Task: estimate the r²SCAN+rVV10 result for MgCdSe2 [P3m1].
Answer: average self-force constant of Mg 95 N/m, average self-force constant of Cd 94 N/m and average self-force constant of Se 114 N/m